BEEF-vdW run on CuSiY (Cmcm) finished: unit cell volume = 224.4 Å³, number of atoms in the cell = 12
r²SCAN+U run on Ni2O9V4 (Cc) finished: unit-cell volume (60 atoms) = 592.2 Å³
vdW-DF-cx run on rock-salt NaF (Fm-3m) finished: volume of the conventional unit cell = 104.2 Å³, number of formula units Z = 4, volume per atom = 13.03 Å³
DFT-r2SCAN run on rock-salt LaTe (Fm-3m) finished: conventional cell volume = 273.6 Å³, number of formula units Z = 4
DFT-r2SCAN run on InKMg2S4 (I-42m) finished: cell volume V (16 atoms) = 403.0 Å³, volume per atom = 25.19 Å³
SevenNet-l3i5 (machine-learned potential) run on SbO2 (antimony tetroxide) (Fm-3m) finished: cell volume V = 148.0 Å³, number of atoms in the cell = 12
DFT (LDA) run on BiNiPd (P-62m) finished: unit cell volume (9 atoms) = 151.4 Å³
PBE+D3 run on BiSbO4 (bismuth antimonate) (Cmmm) finished: cell volume (Z = 2) = 178.8 Å³
r²SCAN+U run on BeCoF5 (C2/c) finished: unit cell volume = 345.5 Å³, number of atoms in the cell = 28
DFT-PBEsol run on Hf2N3Sc (Immm) finished: cell volume = 135.3 Å³, number of formula units Z = 2
r²SCAN+rVV10 run on F4NbO2Sc (Amm2) finished: cell volume V (16 atoms) = 252.5 Å³, volume per atom = 15.78 Å³
HSEsol run on ZnGaBS4 (I-4) finished: volume of the conventional unit cell (14 atoms) = 256.2 Å³, volume per atom = 18.30 Å³
DFT-r2SCAN run on GaMnO5Sr2 (P1) finished: volume of the conventional unit cell (Z = 2) = 239.8 Å³
DFT (LDA) run on Cl4GaSeTa (C2) finished: unit cell volume = 326.4 Å³, number of atoms in the cell = 14
DFT-r2SCAN run on FeN (iron mononitride) (F-43m) finished: unit cell volume (8 atoms) = 87.52 Å³
SCAN+rVV10 run on LaInO3 (lanthanum indate) (Imma) finished: volume of the unit cell (20 atoms) = 279.7 Å³, volume per atom = 13.98 Å³